Computed values

HSEsol gives Ru2Co2Ni (P2/m) (remark: doubtful: the cell isn't fully relaxed) a conventional cell volume (Z = 2) of 123.2 Å³. DFT (r2SCAN) gives Sr3CuZn2Si3 (Cmcm) a cell volume V of 844.2 Å³, a number of formula units Z of 4 and a volume per atom of 23.45 Å³.